According to DFT-PBEsol, BaSeI [C2/m] has a unit cell volume (12 atoms) of 450.7 Å³.
According to GFN1-xTB (tight binding), Ga6InAlN8 [P-42m] has a unit cell volume (16 atoms) of 212.9 Å³.